r²SCAN gives Ni2CsSb2 (#12) a conventional cell volume (10 atoms) of 275.3 Å³ and a volume per atom of 27.53 Å³.
r²SCAN gives Ca5Au4Mg (P4/mmm) a unit cell volume of 250.3 Å³ and a number of atoms in the cell of 10.
PBEsol predicts that rock-salt CdTe (Fm-3m) has a unit cell volume (Z = 4) of 215.8 Å³.
r²SCAN+D3(BJ)-ATM gives GaIn4Ti5 (#123) a unit cell volume of 180.0 Å³ and a number of formula units Z of 1.
HSE06 predicts that 10H-zinc monosulfide has a volume of the conventional unit cell of 399.3 Å³, a number of formula units Z of 10 and a volume per atom of 19.96 Å³.
rigid-ion Morse (force field) predicts that GeSn3O8 (#12) has a volume of the conventional unit cell of 270.7 Å³ and a number of formula units Z of 2.
optB86b-vdW gives Ta2BS2 (#164) a cell volume of 82.50 Å³, a number of atoms in the cell of 5 and a volume per atom of 16.50 Å³.
MACE-MPA-0 (machine-learned potential) predicts that Ga2Co (#123) has a unit cell volume of 44.34 Å³, a number of formula units Z of 1 and a volume per atom of 14.78 Å³.
r²SCAN+U gives Fe3F8 (C2/m) a unit cell volume (Z = 2) of 279.8 Å³.
r²SCAN gives LiCeSbO (P4/nmm) a volume of the conventional unit cell of 163.6 Å³ and a number of atoms in the cell of 8.
PBE predicts that AlGaN2 (#156) has a cell volume V of 44.79 Å³, a number of formula units Z of 1 and a volume per atom of 11.20 Å³.
r²SCAN+rVV10 predicts that TcRb2Br4Cl2 (#139) has a cell volume of 536.9 Å³, a number of atoms in the cell of 18 and a volume per atom of 29.83 Å³.
r²SCAN predicts that Co7AgCuSn3 (Imm2) has a cell volume V (Z = 2) of 331.9 Å³.
r²SCAN predicts that Ti4Al2C3 (R-3m) has a unit cell volume (hexagonal axes, 27 atoms) of 336.7 Å³ and a volume per atom of 12.47 Å³.
HISS predicts that UCu2F6 (#150) has a unit cell volume (9 atoms) of 113.4 Å³ and a volume per atom of 12.60 Å³.
HSE06 gives SnTl2CaSe4 (#121) a unit cell volume of 478.4 Å³ and a number of atoms in the cell of 16.
PET-OMAD-S (machine-learned potential) gives Ca2SeTe (#166) a unit cell volume (hexagonal axes, 12 atoms) of 337.2 Å³.
r²SCAN gives AuRhNb (#107) a unit cell volume (Z = 2) of 98.34 Å³.
r²SCAN+D3(BJ) predicts that zirconium disulphide (#187) has a unit cell volume (9 atoms) of 209.0 Å³ and a volume per atom of 23.22 Å³.
PET-OMat-S (machine-learned potential) predicts that trigonal tellurium (#152) has a volume of the unit cell of 105.5 Å³ and a number of atoms in the cell of 3.
r²SCAN gives Heusler SnPd2Ti a cell volume V of 265.3 Å³ and a number of formula units Z of 4.
PBEsol gives Al2GaIn3N6 (#156) a unit cell volume of 157.1 Å³ and a number of formula units Z of 1.
r²SCAN+rVV10 predicts that RbClF2 (#123) has a cell volume V of 85.24 Å³ and a number of atoms in the cell of 4.
r²SCAN gives InBa3S4Cl (#140) a unit-cell volume (Z = 4) of 1035 Å³ and a volume per atom of 28.76 Å³.